First-principles data

MgZrIr2 (P4/mmm); r²SCAN; unit cell volume: 65.44 Å³; number of atoms in the cell: 4
3R-MoS2; vdW-DF3-opt2; unit-cell volume (hexagonal axes, 9 atoms): 159.2 Å³